Computed values

Ca(SCN)₂·4H₂O [P3₂21] / r2SCAN+rVV10 / bulk modulus of elasticity 24.4 GPa
SnO₅S [C2/c] / r2SCAN / bulk modulus of elasticity 64.7 GPa
LaAgS₂O₈ [P3̄m1] / r2SCAN / bulk modulus of elasticity 63.3 GPa
Lu₂Ge₂O₇ (lutetium pyrogermanate) [C2/m] / r2SCAN / bulk modulus of elasticity 139 GPa
Ag3SF [C2/m] / r2SCAN / bulk modulus of elasticity 37.7 GPa